DFT results

monoclinic CdHg4ZnS6 (Cm) was studied in r²SCAN, where its cell volume (Z = 2) equals 592.7 Å³.

orthorhombic Ca4NPTe (Cmcm) was studied in r²SCAN+rVV10, where its unit cell volume (28 atoms) equals 668.6 Å³.